DFT results

Crystal	Symmetry	Theory	Remark	Result
Ba4Bi3SbO12	C2/m	DFT-r2SCAN	-	m_e* 0.48 m_e
orthorhombic ScS2	Immm, no. 71	r2SCAN+rVV10	-	calculated E_g (direct) 0.94 eV
orthorhombic TiAtCl2	Amm2, no. 38	r2SCAN+U+rVV10	-	total magnetic moment per atom 0.00 Bohr magnetons per atom
monoclinic Ti3Fe5As4	Pm, no. 6	DFT-r2SCAN	-	total magnetic moment per atom 0.00 Bohr magnetons per atom
cubic LiGdNiPb	F-43m, no. 216	DFT-r2SCAN	-	energy above the hull (EAH) 73 meV/atom; cohesive energy (E_coh) 3.70 eV atom⁻¹; ρ 9.74 g/cm³; E_form (SOC) -0.434 eV atom⁻¹
cubic ZrIr2Zn	Fm-3m, no. 225	DFT-PBEsol	-	density of states within about 0.4 eV of the Fermi energy 0.216 states/eV per atom
tetragonal Sc4NiAg3	P4/mmm, no. 123	DFT-r2SCAN	metallic, and in good metals electrons carry most of the heat	B/G 2.81; longitudinal elastic wave velocity (v_l) 4.74 km/s; transverse sound velocity 2.33 km/s; mean sound speed 2.61 km/s; Debye temperature (Θ_D) 293 K; lower limit of lattice thermal conductivity 0.74 W/m-K
monoclinic BaPt2S4	P21/m, no. 11	DFT-r2SCAN	-	K_0 56 GPa